Simulation summary

According to PBEsol, LaCo2Si (R-3m) has a volume of the unit cell (hexagonal axes) of 202.4 Å³ and a number of formula units Z of 3.
According to rev-vdW-DF2, MgWMn₂B₄ (Pmmm) has a volume of the unit cell (Z = 1) of 77.35 Å³.
According to PBEsol, PdRu (P-3m1) has a unit-cell volume of 111.5 Å³, a number of formula units Z of 4 and a volume per atom of 13.94 Å³.
According to rigid-ion Morse (force field), SrCaZr₂O₆ (I4̄2m) has a unit-cell volume (20 atoms) of 273.9 Å³.
At the PBE level, CsDyCdSe₃ (Cmcm) shows a cell volume V (Z = 4) of 787.7 Å³.
At the PET-MAD-S 1.6 (machine-learned potential) level, TlKF2 (R-3m) shows a unit-cell volume (hexagonal axes, Z = 3) of 242.6 Å³ and a volume per atom of 20.22 Å³.
At the rev-vdW-DF2 level, WMoSeTe3 (P3m1) shows a volume of the unit cell (6 atoms) of 144.7 Å³ and a volume per atom of 24.11 Å³.
At the rev-vdW-DF2 level, Bi₂S₃ (P6₃mc) shows a volume of the unit cell (Z = 2) of 263.7 Å³.